Simulation summary

r2SCAN+U gives triclinic FeCo3Ac4O12 in P-1 a m_e*[001] of 0.42 mₑ, a conduction-band effective mass along a of 1.8 mₑ and an electron effective mass along [010] of 2.1 mₑ. r2SCAN+U gives CaLaMnCrO6 in Pc an effective mass of electrons along the ab-plane normal of 0.79 mₑ, a conduction-band effective mass along a of 0.92 mₑ and an electron effective mass along [010] of 0.97 mₑ. r2SCAN predicts that PbHo2S4 in Pnma has an electron effective mass along [010] of 1.1 mₑ, a m_e*[001] of 1.6 mₑ and a conduction-band effective mass along a of 2.4 mₑ. r2SCAN+U gives monoclinic NbMnLaCaO6 in Pc a conduction-band effective mass at 5° from the normal to the (001) plane of 14 mₑ and an electron effective mass along [010] of 20 mₑ. r2SCAN predicts that tetragonal Cr12Ga2Mn3Se24 in I-4m2 has an ab-plane effective electron mass of 0.39 mₑ and a m_e*[001] of 2.6 mₑ. r2SCAN+rVV10 gives C16H19OP in Pc an effective electron mass at 17° to the [101] direction of 1.1 mₑ, an electron effective mass in a direction tilted 20 degrees from the a axis of 3.5 mₑ and an electron effective mass along [010] of 9.0 mₑ. r2SCAN+rVV10 predicts that RbAgNpTe3 in Cmcm has a conduction-band effective mass along a of 2.5 mₑ, a m_e*[001] of 12 mₑ and an electron effective mass along [010] of 12 mₑ. r2SCAN+rVV10 gives Zr3BrCl7 in P3m1 an ab-plane effective electron mass of 3.7 mₑ. r2SCAN+rVV10 predicts that orthorhombic AlOBr in Pca2_1 has a m_e*[001] of 0.40 mₑ, an electron effective mass along [010] of 0.43 mₑ and a conduction-band effective mass along a of 0.43 mₑ. r2SCAN predicts that monoclinic Ca4SiN4 in P2_1/c has an electron effective mass at 6° from the c axis of 0.45 mₑ, an electron effective mass along [010] of 0.62 mₑ and a m_e* at 6° from the (100) plane normal of 0.73 mₑ. r2SCAN+rVV10 predicts that monoclinic PaCrTe4 in C2/m has an electron effective mass along [010] of 7.1 mₑ and a m_e*[001] of 13 mₑ. r2SCAN predicts that Ra3RhO6 in C2/m has an electron effective mass along [010] of 1.3 mₑ, an electron effective mass at 8° from the c axis of 2.1 mₑ and a m_e* at 8° from the (100) plane normal of 6.9 mₑ. r2SCAN+rVV10 gives triclinic C7H9ClN4O in P-1 an electron effective mass in a direction tilted 2 degrees from the a axis of 3.6 mₑ, an effective electron mass at 20° to the [01−1] direction of 24 mₑ and an effective electron mass at 7° to the [111] direction of 40 mₑ. r2SCAN+rVV10 gives monoclinic Cu2RbCs3As2 in Pm an electron effective mass along [010] of 0.37 mₑ, a conduction-band effective mass at 17° from the normal to the (001) plane of 0.39 mₑ and an electron effective mass in a direction tilted 17 degrees from the a axis of 0.52 mₑ. r2SCAN+rVV10 gives tetragonal PbSr4Te5 in I4/mmm an ab-plane effective electron mass of 0.15 mₑ. r2SCAN+rVV10 gives monoclinic Sn3K2Cl8 in C2/m an electron effective mass along [010] of 0.63 mₑ, an electron effective mass at 7° from the c axis of 0.91 mₑ and a m_e* at 7° from the (100) plane normal of 2.2 mₑ. r2SCAN+U predicts that monoclinic Mo2CoSb2O10 in C2/c has a m_e*[001] of 1.7 mₑ and an electron effective mass along [010] of 3.7 mₑ. r2SCAN+U predicts that RaLa2Cr2O7 in I4/mmm has an ab-plane effective electron mass of 0.74 mₑ and a m_e*[001] of 6.5 mₑ. r2SCAN gives monoclinic SrCu2Te2O6Cl2 in P2_1 a m_e* at 8° from the (100) plane normal of 2.6 mₑ, an electron effective mass along [010] of 6.6 mₑ and an electron effective mass at 8° from the c axis of 9.0 mₑ. r2SCAN+rVV10 predicts that monoclinic Ag3TlNa2Br6 in C2/m has an electron effective mass along [010] of 0.49 mₑ, a conduction-band effective mass at 5° from the normal to the (001) plane of 0.63 mₑ and an electron effective mass in a direction tilted 5 degrees from the a axis of 1.3 mₑ. r2SCAN+rVV10 gives orthorhombic UPbAgS4 in Imma an electron effective mass along [010] of 6.4 mₑ, a m_e*[001] of 9.0 mₑ and a conduction-band effective mass along a of 14 mₑ. r2SCAN+rVV10 predicts that tetragonal BiAgRb2Cl6 in I4/m has an ab-plane effective electron mass of 0.59 mₑ and a m_e*[001] of 0.49 mₑ. r2SCAN+rVV10 gives monoclinic SbAs3Te6 in P2_1/m an electron effective mass along [010] of 0.14 mₑ, a conduction-band effective mass along the [101] axis of 0.34 mₑ and an effective electron mass at 4° to the [10−1] direction of 0.50 mₑ. r2SCAN predicts that monoclinic RbLuSe2O8 in C2/m has an electron effective mass along [010] of 0.51 mₑ, an electron effective mass in a direction tilted 7 degrees from the a axis of 0.62 mₑ and a conduction-band effective mass at 7° from the normal to the (001) plane of 0.74 mₑ.